Simulation summary

| Compound | Symmetry | Functional | Remark | Result |
|---|---|---|---|---|
| LaScHfO5 | #33 | DFT-r2SCAN | - | conventional cell volume 394.9 Å³; number of formula units Z 4 |
| Co21In2B6 | #225 | DFT-r2SCAN | - | unit cell volume (116 atoms) 1170 Å³ |
| Mn3Rh2Se8 | #12 | HISS | not the ground state | unit-cell volume (Z = 2) 582.2 Å³; volume per atom 22.39 Å³ |
| BiZr4Te3 | #59 | r2SCAN+rVV10 | - | unit cell volume (16 atoms) 411.5 Å³ |
| VMo3Te2S6 | Pm | rVV10 | - | cell volume 247.8 Å³; number of formula units Z 1; volume per atom 20.65 Å³ |
| YPd2Zn | #225 | r2SCAN-L | - | cell volume V 287.4 Å³; number of formula units Z 4 |
| Mg2TeO5 | #15 | DFT-r2SCAN | - | conventional cell volume (32 atoms) 354.6 Å³ |
| TaVO5 | #107 | DFT-PBEsol | - | conventional cell volume 238.4 Å³; number of atoms in the cell 14 |
| MgZnS2 | Pmc21 | PET-OMAD-S+D3(BJ) (machine-learned potential) | - | volume of the unit cell (8 atoms) 162.2 Å³; volume per atom 20.27 Å³ |
| Ga3AlN2As2 | #35 | PET-OMAD-S (machine-learned potential) | - | cell volume V 259.9 Å³; number of atoms in the cell 16; volume per atom 16.24 Å³ |
| Y3Co2Ni7 | #166 | DFT-PBE | - | unit cell volume (hexagonal axes) 519.1 Å³; number of formula units Z 3; volume per atom 14.42 Å³ |
| Cu24Al7Sn | #225 | DFT-PBEsol | - | volume of the unit cell 1565 Å³; number of atoms in the cell 128 |
| Bi4CoAl7O18 | #3 | PBE+U | - | unit cell volume 369.0 Å³; number of atoms in the cell 30 |
| Ga2SnGeSe2 | #160 | rVV10 | - | cell volume (hexagonal axes) 497.7 Å³; number of atoms in the cell 18 |
| Mn3CrS4 | #23 | r2SCAN+rVV10 | - | unit cell volume (16 atoms) 329.8 Å³ |
| Zn2OS | #8 | DFT-r2SCAN | - | cell volume V 243.4 Å³; number of formula units Z 4 |